First-principles data

Formula  Symmetry  System  Method  Result
Zn₄B₆O₁₂S  I4̄3m  Zn 2p3/2  HSE06  binding energy with respect to the top of the valence band 1016.38 eV
Rb₃NaPbO₄  P2₁/c  -  r²SCAN  first-neighbor distance r(Pb–O) 2.08 Å; first-neighbor distance r(Na–O) 2.26 Å; first-neighbor distance r(Rb–O) 2.75 Å
YCu4Co3O12  Im-3  -  r2SCAN+U  elastic shear modulus 90.0 GPa; E-modulus 236 GPa; Poisson's ratio 0.31; calculated density 6.22 g cm⁻³; bulk modulus of elasticity 210 GPa; universal elastic anisotropy index 0.10
Sr₂Eu(PO₄)₂  R3̄m  -  r²SCAN  calculated VBM–CBM gap 1.22 eV